{"formula": "Hf5Si3", "sg": "P63/mcm", "xc": "r2SCAN", "electron-phonon resistivity at 300 K [μΩ·cm]": 37.0}
{"formula": "Ca2Zr7O16", "sg": "R-3", "xc": "r2SCAN", "one-dimensional r.m.s. amplitude of vibration of calcium atoms at 0 K [Å]": 0.050, "one-dimensional r.m.s. amplitude of vibration of zirconium atoms at 0 K [Å]": 0.032, "one-dimensional r.m.s. amplitude of vibration of oxygen atoms at 0 K [Å]": 0.055}
{"formula": "NiPdSi2", "sg": "P2_1/m", "case": "dilute solid solution of phosphorus", "xc": "r2SCAN", "remark": "it replaces Si; with a chemical potential of -0.09 eV for the replaced atom", "E_sol relative to the pure solute element [eV]": 0.16}
{"formula": "BaFe2Ga3", "sg": "Cmcm", "xc": "r2SCAN", "magnetic moment per atom [μ_B/atom]": 0.00}